Formula & Space group & Case & Theory & Median mean free path of heat-carrying phonons [nm] & Median v$_g$ (heat carriers) [km/s] & Median phonon scattering time for heat-carrying modes [ps] \\
\hline
BaSnTeO6 & P312 & at 600 K & r2SCAN meta-GGA & 13 & 2.5 & 5.6 \\
ferric titanate & C2/c, No. 15 & at 300 K & r2SCAN+U & 22 & 3.7 & 5.5 \\
Cs1 F3 Pd1 & Pm$\bar{3}$m, No. 221 & at 300 K & r2SCAN meta-GGA & 8.1 & 2.2 & 4.0 \\
Cl1 Dy1 O3 Se1 & Pnma, No. 62 & at 300 K & r2SCAN meta-GGA & 20 & 2.2 & 6.7 \\